| formula | space group | theory | result | lab value |
|---|---|---|---|---|
| ZrAgAu | P21/m | r2SCAN | elastic constant (C11) 235 GPa; elastic constant (C12) 82.7 GPa; elastic constant (C13) 111 GPa; elastic constant (C22) 220 GPa; elastic constant (C23) 81.9 GPa; elastic constant (C33) 221 GPa | - |
| Ca3Cu2Au4 | C2/m | r2SCAN | elastic constant (C46) 0.1 GPa | - |
| CaLaAgFeO6 | P1 | r2SCAN+U | elastic constant (C44) 68.3 GPa; elastic constant (C55) 53.1 GPa; elastic constant (C66) 36.7 GPa; elastic constant (C14) 5.2 GPa; elastic constant (C15) -0.3 GPa; elastic constant (C16) -23.2 GPa | - |
| K2NiF4-type calcium orthogermanate | - | r2SCAN | elastic constant (C11) 273 GPa; elastic constant (C12) 68.8 GPa; elastic constant (C13) 105 GPa; elastic constant (C33) 307 GPa; elastic constant (C44) 95.2 GPa; elastic constant (C66) 100 GPa | - |
| Mg6RhIn2 | P-62m | r2SCAN | elastic constant (C11) 102 GPa; elastic constant (C12) 30.6 GPa; elastic constant (C13) 30.9 GPa; elastic constant (C33) 88.2 GPa; elastic constant (C44) 25.9 GPa | - |
| NaCd2GaS4 | I-42m | r2SCAN | elastic constant (C11) 76.2 GPa; elastic constant (C12) 44.3 GPa; elastic constant (C13) 45.9 GPa; elastic constant (C33) 49.0 GPa; elastic constant (C44) 25.9 GPa; elastic constant (C66) 17.2 GPa | - |
| V2Co3Al | Cmmm | r2SCAN | elastic constant (C44) 127 GPa; elastic constant (C55) 128 GPa; elastic constant (C66) 89.2 GPa | - |
| Ba8Se3S4 | C2/m | r2SCAN+rVV10 | elastic constant (C44) 15.0 GPa; elastic constant (C55) 15.1 GPa; elastic constant (C66) 15.1 GPa; elastic constant (C15) -0.1 GPa; elastic constant (C25) 0.3 GPa; elastic constant (C35) 0.1 GPa | - |
| Y3SiTe2 | Immm | r2SCAN+rVV10 | elastic constant (C11) 120 GPa; elastic constant (C12) 18.8 GPa; elastic constant (C13) 57.7 GPa; elastic constant (C22) 175 GPa; elastic constant (C23) 24.0 GPa; elastic constant (C33) 111 GPa | - |
| Sc2CuAl8 | P4/mmm | r2SCAN | elastic constant (C11) 194 GPa; elastic constant (C12) 22.7 GPa; elastic constant (C13) 63.5 GPa; elastic constant (C33) 167 GPa; elastic constant (C44) 53.9 GPa; elastic constant (C66) 66.6 GPa | - |
| BiSiF7 | P21 | r2SCAN | elastic constant (C46) 0.4 GPa | - |
| galena (lead(II) sulfide) | Fm-3m | r2SCAN+rVV10 | elastic constant (C11) 149 GPa; elastic constant (C12) 16.7 GPa; elastic constant (C44) 20.1 GPa | C11 = 127 GPa (rock salt, 300 K), C12 = 29.8 GPa (300 K), C44 = 24.8 GPa (cubic) |
| YSc2S4 | Cmcm | r2SCAN | elastic constant (C44) 35.8 GPa; elastic constant (C55) 47.8 GPa; elastic constant (C66) 67.2 GPa | - |
| BiSc2RuO8 | Cmmm | r2SCAN | elastic constant (C44) 54.4 GPa; elastic constant (C55) 103 GPa; elastic constant (C66) 31.2 GPa | - |
| Y6PtTe3Se2 | C2/m | r2SCAN+rVV10 | elastic constant (C46) -8.2 GPa | - |
| Nb10C7 | C2/m | r2SCAN | elastic constant (C46) 19.6 GPa | - |
| FeC2O4·2H2O | C2/c | r2SCAN+U+rVV10 | elastic constant (C44) 8.3 GPa; elastic constant (C55) 9.9 GPa; elastic constant (C66) 6.7 GPa; elastic constant (C15) 0.4 GPa; elastic constant (C25) 0.2 GPa; elastic constant (C35) 4.3 GPa | - |
| Mg2InSbO6 | R3 | r2SCAN | elastic constant (C11) 296 GPa; elastic constant (C12) 121 GPa; elastic constant (C13) 99.9 GPa; elastic constant (C33) 271 GPa; elastic constant (C44) 86.2 GPa; elastic constant (C14) 7.0 GPa | - |
| AlCrF6 | R-3 | r2SCAN+U | elastic constant (C11) 102 GPa; elastic constant (C12) -28.7 GPa; elastic constant (C13) 37.8 GPa; elastic constant (C33) 154 GPa; elastic constant (C44) 82.3 GPa; elastic constant (C14) -36.2 GPa | - |
| BaPt5Si2 | Immm | r2SCAN | elastic constant (C11) 200 GPa; elastic constant (C12) 115 GPa; elastic constant (C13) 92.6 GPa; elastic constant (C22) 315 GPa; elastic constant (C23) 90.2 GPa; elastic constant (C33) 161 GPa | - |
| BiMnTeO6 | P2_1/c | r2SCAN+U | elastic constant (C11) 244 GPa; elastic constant (C12) 103 GPa; elastic constant (C13) 79.2 GPa; elastic constant (C22) 203 GPa; elastic constant (C23) 62.8 GPa; elastic constant (C33) 142 GPa | - |
| Mg5Pt4Sn | P4/mmm | r2SCAN | elastic constant (C11) 195 GPa; elastic constant (C12) 42.6 GPa; elastic constant (C13) 75.1 GPa; elastic constant (C33) 124 GPa; elastic constant (C44) 14.2 GPa; elastic constant (C66) 53.8 GPa | - |
| Ca3Ga2N4 | C2/m | r2SCAN | elastic constant (C46) 2.4 GPa | - |
| K3Gd(C2O4)3·3H2O | P-1 | r2SCAN+rVV10 | elastic constant (C11) 49.2 GPa; elastic constant (C12) 26.9 GPa; elastic constant (C13) 26.2 GPa; elastic constant (C22) 42.8 GPa; elastic constant (C23) 29.9 GPa; elastic constant (C33) 45.3 GPa | - |
| LaAsO3 | P2_1/c | r2SCAN | elastic constant (C44) 40.0 GPa; elastic constant (C55) 30.8 GPa; elastic constant (C66) 33.4 GPa; elastic constant (C15) -16.5 GPa; elastic constant (C25) -16.4 GPa; elastic constant (C35) -6.5 GPa | - |
| LaY2Mg | P4/mmm | r2SCAN | elastic constant (C11) 58.3 GPa; elastic constant (C12) 11.8 GPa; elastic constant (C13) 34.3 GPa; elastic constant (C33) 44.3 GPa; elastic constant (C44) 40.2 GPa; elastic constant (C66) 32.9 GPa | - |
| Ni5AuZn6 | Cmmm | r2SCAN | elastic constant (C44) 92.7 GPa; elastic constant (C55) 98.8 GPa; elastic constant (C66) 85.8 GPa | - |
| Zr6O | P-31m | r2SCAN | elastic constant (C11) 190 GPa; elastic constant (C12) 87.2 GPa; elastic constant (C13) 69.5 GPa; elastic constant (C33) 211 GPa; elastic constant (C44) 53.1 GPa; elastic constant (C15) 12.3 GPa | - |
| Sr6IrPd | C2/m | r2SCAN+rVV10 | elastic constant (C46) -0.1 GPa | - |
| CaMo3(BO3)4 | C2 | r2SCAN+U | elastic constant (C46) -16.8 GPa | - |
| Mg2Si2AsP3 | C2 | r2SCAN | elastic constant (C46) 5.6 GPa | - |
| monoclinic potassium hexacyanoferrate(III) | P2_1/c | r2SCAN | elastic constant (C46) -1.6 GPa | - |